r2SCAN predicts that Pd₂NiV in P4/mmm has a unit cell volume (Z = 1) of 53.80 Å³ and a volume per atom of 13.45 Å³. PET-MAD-S 1.6 (machine-learned potential) gives AlInY₆N₈ in C2/m a unit cell volume of 434.9 Å³, a number of formula units Z of 2 and a volume per atom of 13.59 Å³. PBE+U predicts that Mn₂SeO₄F₂ in C2/c has a unit cell volume (Z = 4) of 429.5 Å³. r2SCAN gives In₄MgCa₃ in P4/mmm a unit cell volume (8 atoms) of 214.4 Å³ and a volume per atom of 26.79 Å³. OFR2 predicts that AlB2-type titanium diboride has a volume of the unit cell of 25.54 Å³ and a number of atoms in the cell of 3. CHGNet 0.3.0 (machine-learned potential) gives PdBi in P6₃/mmc a volume of the conventional unit cell (4 atoms) of 92.88 Å³. SevenNet-0 (machine-learned potential) gives SnSi₅C₆ in C2 a unit cell volume of 273.1 Å³ and a number of atoms in the cell of 24. PBEsol+D3(BJ) gives NaSrAs in F-43m a unit-cell volume of 348.0 Å³, a number of formula units Z of 4 and a volume per atom of 29.00 Å³. vdW-DF2 gives Ca5(BO3)3F in Cm a unit-cell volume of 474.8 Å³ and a number of atoms in the cell of 36. HSE06 gives Mg₂STe in P4̄m2 a unit cell volume of 110.7 Å³, a number of formula units Z of 1 and a volume per atom of 27.68 Å³. LDA+U gives anatase titanium(IV) oxide in I4₁/amd a volume of the conventional unit cell of 136.4 Å³ and a number of atoms in the cell of 12. PBEsol predicts that Na3Tl2Br5 in C2/m has a cell volume V of 603.5 Å³ and a number of atoms in the cell of 20.